Calculated properties

- Y3MnAlS7 [P63, #173]: DFT (r2SCAN) electron effective mass m_n* (density of states) 3.0 m_e, N_c at 300 K 1.3e+20 per cm³, ΔE to next CB (same spin) 0.01 eV, m_h* 2.7 m_e, hole DOS mass m_dh 4.2 m_e, N_v at 300 K 2.2e+20 per cm³
- C6H22N2O6P2 [P21/c, #14]: r2SCAN+rVV10 electron effective mass m_n* (density of states) 2.4 m_e, N_c at 300 K 9.3e+19 per cm³, energy offset of the second conduction band from the first 0.00 eV, m_h* 15 m_e, hole DOS mass m_dh 13 m_e, N_v at 300 K 1.2e+21 per cm³
- Rb3K(SeO3)2 [P-3m1, #164]: DFT (r2SCAN) electron effective mass m_n* (density of states) 2.6 m_e, N_c at 300 K 1e+20 per cm³, energy offset of the second conduction band from the first 0.49 eV, m_h* 7.3 m_e, hole DOS mass m_dh 6.1 m_e, N_v at 300 K 3.8e+20 per cm³
- Sr2BiAlTe5 [Cmc21, #36]: r2SCAN+rVV10 electron effective mass m_n* (density of states) 0.46 m_e, N_c at 300 K 7.7e+18 per cm³, energy offset of the second conduction band from the first 0.17 eV, m_h* 0.63 m_e, hole DOS mass m_dh 1.5 m_e, N_v at 300 K 4.5e+19 per cm³
- SrCa2Ti2O7 [P42/mnm, #136]: DFT (r2SCAN) electron effective mass m_n* (density of states) 1.3 m_e, N_c at 300 K 3.8e+19 per cm³, energy offset of the second conduction band from the first 0.00 eV, m_h* 6.2 m_e, hole DOS mass m_dh 9.0 m_e, N_v at 300 K 6.8e+20 per cm³
- BaYCo4O7 [Cc, #9]: r2SCAN+U electron effective mass m_n* (density of states) 9.2 m_e, N_c at 300 K 7e+20 per cm³, ΔE to next CB (same spin) 0.00 eV, separation between the spin-up and spin-down conduction band minima 1.90 eV, m_h* 4.7 m_e, hole DOS mass m_dh 5.2 m_e
- CsTlCo2Br8 [P-1, #2]: r2SCAN+U+rVV10 electron effective mass m_n* (density of states) 9.4 m_e, N_c at 300 K 7.2e+20 per cm³, ΔE to next CB (same spin) 0.00 eV, m_h* 4.1 m_e, hole DOS mass m_dh 6.3 m_e, N_v at 300 K 4e+20 per cm³
- Ca4MgSe5 [R-3m, #166]: r2SCAN+rVV10 electron effective mass m_n* (density of states) 1.1 m_e, N_c at 300 K 2.9e+19 per cm³, energy offset of the second conduction band from the first 0.55 eV, m_h* 0.79 m_e, hole DOS mass m_dh 0.80 m_e, N_v at 300 K 1.8e+19 per cm³
- Sr2CaBi2 [P-3m1, #164]: r2SCAN+rVV10 electron effective mass m_n* (density of states) 0.13 m_e, N_c at 300 K 1.1e+18 per cm³, energy offset of the second conduction band from the first 0.79 eV, m_h* 0.29 m_e, hole DOS mass m_dh 0.77 m_e, N_v at 300 K 1.7e+19 per cm³
- WTe2 [P-6m2, #187]: r2SCAN+rVV10 electron effective mass m_n* (density of states) 2.7 m_e, N_c at 300 K 1.1e+20 per cm³, energy offset of the second conduction band from the first 0.00 eV, m_h* 1.1 m_e, hole DOS mass m_dh 2.0 m_e, N_v at 300 K 7e+19 per cm³
- C9H6Br3N [P-1, #2]: r2SCAN+rVV10 electron effective mass m_n* (density of states) 5.9 m_e, N_c at 300 K 3.6e+20 per cm³, energy offset of the second conduction band from the first 0.03 eV, m_h* 4.4 m_e, hole DOS mass m_dh 4.5 m_e, N_v at 300 K 2.4e+20 per cm³
- PbZrO3 [Imma, #74]: DFT (r2SCAN) electron effective mass m_n* (density of states) 0.36 m_e, N_c at 300 K 5.5e+18 per cm³, energy offset of the second conduction band from the first 0.95 eV, m_h* 0.89 m_e, hole DOS mass m_dh 1.4 m_e, N_v at 300 K 4e+19 per cm³
- BaAuScSe3 [P21/m, #11]: r2SCAN+rVV10 electron effective mass m_n* (density of states) 0.63 m_e, N_c at 300 K 1.3e+19 per cm³, energy offset of the second conduction band from the first 0.36 eV, m_h* 0.50 m_e, hole DOS mass m_dh 0.73 m_e, N_v at 300 K 1.6e+19 per cm³
- KTl2TmF6 [P21/c]: DFT (r2SCAN) electron effective mass m_n* (density of states) 0.91 m_e, N_c at 300 K 2.2e+19 per cm³, energy offset of the second conduction band from the first 0.00 eV
- CuV3(PO4)4 [Pm, #6]: r2SCAN+U electron effective mass m_n* (density of states) 3.4 m_e, N_c at 300 K 1.5e+20 per cm³, ΔE to next CB (same spin) 0.14 eV, separation between the spin-up and spin-down conduction band minima 1.12 eV, m_h* 6.1 m_e, hole DOS mass m_dh 4.2 m_e
- C24H24N2O2 [P-1]: r2SCAN+rVV10 electron effective mass m_n* (density of states) 8.2 m_e, N_c at 300 K 5.8e+20 per cm³, energy offset of the second conduction band from the first 0.89 eV, m_h* 4.6 m_e, hole DOS mass m_dh 4.3 m_e, N_v at 300 K 2.2e+20 per cm³
- Rb3PmHo2Se6 [C2/m, #12]: r2SCAN+rVV10 electron effective mass m_n* (density of states) 1.3 m_e, N_c at 300 K 3.8e+19 per cm³, energy offset of the second conduction band from the first 0.34 eV, m_h* 0.73 m_e, hole DOS mass m_dh 1.4 m_e, N_v at 300 K 4.2e+19 per cm³
- K2Co(CO3)2·4H2O [P21/c, #14]: r2SCAN+U+rVV10 electron effective mass m_n* (density of states) 19 m_e, N_c at 300 K 2.1e+21 per cm³, ΔE to next CB (same spin) 0.00 eV, separation between the spin-up and spin-down conduction band minima 1.01 eV, m_h* 22 m_e, hole DOS mass m_dh 12 m_e
- TlAgHfS3 [P21/m, #11]: DFT (r2SCAN) electron effective mass m_n* (density of states) 1.5 m_e, N_c at 300 K 4.8e+19 per cm³, energy offset of the second conduction band from the first 0.25 eV, m_h* 1.1 m_e, hole DOS mass m_dh 2.4 m_e, N_v at 300 K 9.3e+19 per cm³
- CrOF [P21/m, #11]: r2SCAN+U electron effective mass m_n* (density of states) 9.9 m_e, N_c at 300 K 7.9e+20 per cm³, ΔE to next CB (same spin) 0.00 eV, separation between the spin-up and spin-down conduction band minima 0.21 eV, m_h* 16 m_e, hole DOS mass m_dh 9.5 m_e
- Rb4ZnH6 [Cm, #8]: DFT (r2SCAN) electron effective mass m_n* (density of states) 3.7 m_e, N_c at 300 K 1.8e+20 per cm³, energy offset of the second conduction band from the first 0.40 eV, m_h* 4.2 m_e, hole DOS mass m_dh 5.9 m_e, N_v at 300 K 3.6e+20 per cm³
- C10H8F3LiN4O [P-1]: r2SCAN+rVV10 electron effective mass m_n* (density of states) 14 m_e, N_c at 300 K 1.3e+21 per cm³, energy offset of the second conduction band from the first 0.02 eV, m_h* 9.8 m_e, hole DOS mass m_dh 8.1 m_e, N_v at 300 K 5.8e+20 per cm³
- NpI2Br2 [P2/m, #10]: r2SCAN+rVV10 electron effective mass m_n* (density of states) 16 m_e, N_c at 300 K 1.7e+21 per cm³, ΔE to next CB (same spin) 0.00 eV, m_h* 1.7 m_e, hole DOS mass m_dh 4.3 m_e, N_v at 300 K 2.2e+20 per cm³
- C4H5N2SCl [Cmcm, #63]: r2SCAN+rVV10 electron effective mass m_n* (density of states) 4.3 m_e, N_c at 300 K 2.2e+20 per cm³, energy offset of the second conduction band from the first 0.20 eV, m_h* 3.1 m_e, hole DOS mass m_dh 5.0 m_e, N_v at 300 K 2.8e+20 per cm³
- BaAl2O4 [P212121, #19]: DFT (r2SCAN) electron effective mass m_n* (density of states) 0.46 m_e, N_c at 300 K 7.9e+18 per cm³, energy offset of the second conduction band from the first 1.12 eV, m_h* 4.8 m_e, hole DOS mass m_dh 7.6 m_e, N_v at 300 K 5.3e+20 per cm³
- BaAg2SnSe4 [I222, #23]: r2SCAN+rVV10 electron effective mass m_n* (density of states) 0.28 m_e, N_c at 300 K 3.8e+18 per cm³, energy offset of the second conduction band from the first 1.45 eV, m_h* 0.38 m_e, hole DOS mass m_dh 0.39 m_e, N_v at 300 K 6.1e+18 per cm³
- ZnAs2O4 [P42/mbc, #135]: DFT (r2SCAN) electron effective mass m_n* (density of states) 1.0 m_e, N_c at 300 K 2.6e+19 per cm³, energy offset of the second conduction band from the first 0.25 eV, m_h* 1.9 m_e, hole DOS mass m_dh 3.8 m_e, N_v at 300 K 1.9e+20 per cm³
- Ho2HgO4 [C2/m, #12]: DFT (r2SCAN) electron effective mass m_n* (density of states) 1.4 m_e, N_c at 300 K 4e+19 per cm³, energy offset of the second conduction band from the first 1.58 eV, m_h* 3.2 m_e, hole DOS mass m_dh 7.4 m_e, N_v at 300 K 5.1e+20 per cm³
- Na2Mo2O7 [P-1, #2]: DFT (r2SCAN) electron effective mass m_n* (density of states) 8.0 m_e, N_c at 300 K 5.7e+20 per cm³, energy offset of the second conduction band from the first 0.01 eV, m_h* 9.6 m_e, hole DOS mass m_dh 12 m_e, N_v at 300 K 1.1e+21 per cm³
- BaCaCdBr6 [P-31c]: r2SCAN+rVV10 electron effective mass m_n* (density of states) 0.53 m_e, N_c at 300 K 9.7e+18 per cm³, energy offset of the second conduction band from the first 0.25 eV, m_h* 7.6 m_e, hole DOS mass m_dh 16 m_e, N_v at 300 K 1.5e+21 per cm³
- KLiPtBr6 [P312, #149]: r2SCAN+rVV10 electron effective mass m_n* (density of states) 6.8 m_e, N_c at 300 K 4.5e+20 per cm³, energy offset of the second conduction band from the first 0.09 eV, m_h* 3.5 m_e, hole DOS mass m_dh 5.8 m_e, N_v at 300 K 3.5e+20 per cm³
- TlCuMn2Cl8 [P-3]: r2SCAN+U+rVV10 electron effective mass m_n* (density of states) 2.9 m_e, N_c at 300 K 1.3e+20 per cm³, ΔE to next CB (same spin) 0.05 eV, separation between the spin-up and spin-down conduction band minima 3.85 eV, m_h* 3.0 m_e, hole DOS mass m_dh 2.6 m_e